{"formula": "ScNiSi", "sg": "Imma", "xc": "r2SCAN", "unit-cell volume [Å³]": 167.6, "number of formula units Z": 4}